r2SCAN run on Ti2Mo2GeC3 [P63/mmc, hexagonal] finished: cell volume V = 185.1 Å³, number of atoms in the cell = 16, volume per atom = 11.57 Å³
HSE06+D3 run on HfSe2 [R-3m, rhombohedral] finished: cell volume V (hexagonal axes) = 235.7 Å³, number of atoms in the cell = 9
PBEsol run on MnFe2Ni9 [Cmmm] finished: cell volume V = 256.5 Å³, number of atoms in the cell = 24
PBEsol run on SnSiGe2 [Pm, monoclinic] finished: cell volume V = 295.8 Å³, number of formula units Z = 3
PET-OMat-S (machine-learned potential) run on TiTaAl [P63/mmc, hexagonal] finished: cell volume V = 100.4 Å³, number of atoms in the cell = 6
r²SCAN+U run on CsPuVI6 [P312, trigonal] finished: cell volume V = 453.5 Å³, number of atoms in the cell = 9
PBE run on Ga4AlSb5 [I-4] finished: cell volume V = 601.0 Å³, number of formula units Z = 2
HSE12+SOC run on SrCa5Te6 [C2/m, monoclinic] finished: cell volume V = 798.7 Å³, number of atoms in the cell = 24